First-principles data

compound	space group	functional	result
AlB2-type YB2	P6/mmm	PET-OMAD-S (machine-learned potential)	cell volume V (Z = 1) 35.49 Å³
AgCu4Pt2	R3m, no. 160	SevenNet-0 (machine-learned potential)	volume of the conventional unit cell (hexagonal axes, 21 atoms) 296.8 Å³